First-principles data

Al2TaNbO8 (Immm, No. 71); HISS+SOC; calculated band gap 4.09 eV
VMoCo8 (P4/m, No. 83); AM05 (remark: doubtful); calculated band gap 0.00 eV